Computed values

Q: What does PBEsol, Reuss's bound at 300 K give for rock-salt YbSe in Fm-3m?
A: The bulk modulus in the Reuss approximation at 300 K calculated with the PBEsol functional is 56.2 GPa.
In the lab, YbSe (Fm-3m) shows a bulk modulus of 61 GPa.

Q: What does PBEsol, Reuss's bound at 300 K give for Li2MgIn in #225?
A: The bulk modulus in the Reuss approximation at 300 K calculated with the PBEsol functional is 28.4 GPa.

Task: estimate the PBEsol, Reuss's bound at 300 K result for Ca5Rh6Sb6 in #229.
Answer: bulk modulus in the Reuss approximation at 300 K calculated with the PBEsol functional 85.9 GPa

Q: What does PBEsol, Reuss's bound at 300 K give for ScCuAl in #189?
A: The bulk modulus in the Reuss approximation at 300 K calculated with the PBEsol functional is 99 GPa.

Q: What does PBEsol, Reuss's bound at 300 K give for Yb2Hg in #62?
A: The bulk modulus in the Reuss approximation at 300 K calculated with the PBEsol functional is 31.8 GPa.

Task: estimate the PBEsol, Reuss's bound at 300 K result for EuNbN2 in #166.
Answer: bulk modulus in the Reuss approximation at 300 K calculated with the PBEsol functional 209 GPa

Task: estimate the PBEsol, Reuss's bound at 300 K result for LaB2C2 in I4/mcm.
Answer: bulk modulus in the Reuss approximation at 300 K calculated with the PBEsol functional 152 GPa

Q: What does PBEsol, Reuss's bound at 300 K give for NaAuSn in #62?
A: The bulk modulus in the Reuss approximation at 300 K calculated with the PBEsol functional is 44.3 GPa.

Q: What does PBEsol, Reuss's bound at 300 K give for Th2CN in #141?
A: The bulk modulus in the Reuss approximation at 300 K calculated with the PBEsol functional is 159.8 GPa.

Q: What does PBEsol, Reuss's bound at 300 K give for Mg2Pd5Hg2Cd in P4/mmm?
A: The bulk modulus in the Reuss approximation at 300 K calculated with the PBEsol functional is 117.8 GPa.

Q: What does PBEsol, Reuss's bound at 300 K give for PaRu2P2 in #164?
A: The bulk modulus in the Reuss approximation at 300 K calculated with the PBEsol functional is 195 GPa.

Q: What does PBEsol, Reuss's bound at 300 K give for YZn4Al4P8 in #164?
A: The bulk modulus in the Reuss approximation at 300 K calculated with the PBEsol functional is 81.3 GPa.